Calculated properties

According to r2SCAN with spin-orbit coupling, by independent particles and with the shift to HSE06's gap, at long wavelengths, Te3Y2 [Fddd] (gap: HSE06, wavelength: 589, thickness: 500) has a long-wave refractive index by independent particles with spin-orbit coupling of 2.86 and a long-wave birefringence by independent particles with spin-orbit coupling of 0.008.